Simulation summary

compound, symmetry, case, method, result
C15 HfFe2(110), -, "outermost layer half a layer of Fe, subsurface HfFe", r²SCAN, outer atoms move out from slab middle (Fe) -0.14 Å
orthorhombic Ti2MoC3, Pnma, -, r²SCAN, colour CIELAB (L*) 71; colour CIELAB (a*) 1; colour CIELAB (b*) -5; colour CIELAB (C*) 6
Ba6Si2O, P21/c, -, r²SCAN, hole mass (at 23° from [101]) 1.1 m_e; hole mass (along b) 3.0 m_e; hole mass (at 13° from [10−1]) 3.0 m_e
orthorhombic Ti5C4O, Immm, -, r²SCAN, wavelength (dip in reflectance) 660 nm; reflectance (dip in reflectance) 33 %
monoclinic ordered FrTlI1.5Br0.5, Pm, -1% [001] uniaxial strain, GGA-PBEsol, volume 47.1 Å³ per atom
orthorhombic LaY2PdPt2Sn3, Amm2, -, r²SCAN, interband ε2 (0.5 eV) 27; interband ε2 (0.75 eV) 19; interband ε2 (1 eV) 32; interband ε2 (1.25 eV) 27; interband ε2 (1.5 eV) 29; interband ε2 (2 eV) 21
tetragonal AgMg2AlS4, I-42m, "Ag–Mg exchange defect, charge: 0", r²SCAN, energy to exchange two nearby atoms 0.53 eV
sigma-phase Ta2Al, -, biaxially strained by +2.4% in the (110) plane, PET-OMAD-S (machine-learned potential), "energy relative to the unstrained cell 18.58 meV/atom; mean in-plane stress, positive in tension 7.111 GPa"
orthorhombic (NO2)IrF6, Cmmm, -, r2SCAN+rVV10, nearest neighbours (N–O) 1.12 Å; nearest neighbours (Ir–F) 1.85 Å
monoclinic CrMn3As4, P2/m, -, r²SCAN, volume 17.4 Å³ per atom
triclinic Na7In3Se8, P-1, -, r2SCAN+rVV10, electron density of states mass 0.22 m_e; effective density of conduction states at 300 K 2.5e+18 per cm³; distance to the next conduction band 0.68 eV; hole mass 1.0 m_e; hole density of states mass 1.2 m_e; effective density of valence states at 300 K 3.5e+19 per cm³
tetragonal TiW2B2, P4/mbm, -, r²SCAN, permittivity at 633 nm (ε1) 6.2; permittivity at 633 nm (ε2) 28
monoclinic La2MoO6, P21/c, temp. 300 K, r²SCAN, frequency below which heat is carried (50%) 37 cm-1; frequency below which heat is carried (90%) 185 cm-1
cubic MgTaRh2, Fm-3m, -, r²SCAN, volume 15.3 Å³ per atom
monoclinic Sr2Pd6ZnSi, C2/m, -, r²SCAN, interband ε2 (0.5 eV) 54; interband ε2 (0.75 eV) 23; interband ε2 (1 eV) 19; interband ε2 (1.25 eV) 17; interband ε2 (1.5 eV) 17; interband ε2 (2 eV) 19
orthorhombic oxalonitrile, Pbca, biaxially strained by +1% in the (001) plane, HSE06+D3, computed band gap 6.26 eV